Calculated properties

monoclinic Sr₂ZnAsN (space group P2₁/m), at 600 kelvin; r²SCAN; frequency at 50% cumulative lattice thermal conductivity: 54 cm-1; frequency at 90% cumulative lattice thermal conductivity: 125 cm-1
orthorhombic GaAl₃N₄ (space group Pmn2₁), at 600 kelvin; r²SCAN; frequency at 50% cumulative lattice thermal conductivity: 105 cm-1; frequency at 90% cumulative lattice thermal conductivity: 315 cm-1
monoclinic BiSc₃S₆ (space group P2₁/m), at 600 kelvin; r²SCAN; frequency at 50% cumulative lattice thermal conductivity: 87 cm-1; frequency at 90% cumulative lattice thermal conductivity: 238 cm-1
triclinic sodium metaphosphate (space group P1̄), at 300 kelvin; r²SCAN; frequency at 50% cumulative lattice thermal conductivity: 67 cm-1; frequency at 90% cumulative lattice thermal conductivity: 555 cm-1
monoclinic Ag₂NiPdO₄ (space group P2/m), at 600 kelvin; r2SCAN+U; frequency at 50% cumulative lattice thermal conductivity: 101 cm-1; frequency at 90% cumulative lattice thermal conductivity: 230 cm-1
Sr2ZnO3 (space group C2/c), at 300 K; r²SCAN; frequency at 50% cumulative lattice thermal conductivity: 50 cm-1; frequency at 90% cumulative lattice thermal conductivity: 159 cm-1
monoclinic Sr₂VN₃ (space group C2/c), at 600 kelvin; r²SCAN; frequency at 50% cumulative lattice thermal conductivity: 89 cm-1; frequency at 90% cumulative lattice thermal conductivity: 449 cm-1
YO2 (space group P-1), at 300 K; r²SCAN; frequency at 50% cumulative lattice thermal conductivity: 68 cm-1; frequency at 90% cumulative lattice thermal conductivity: 187 cm-1